Simulation summary

| compound | symmetry | functional | ε_1 at 633 nm | ε_2 at 633 nm |
|---|---|---|---|---|
| CaPd₄In₂Ga | R3̄m | r2SCAN | -7.3 | 7.9 |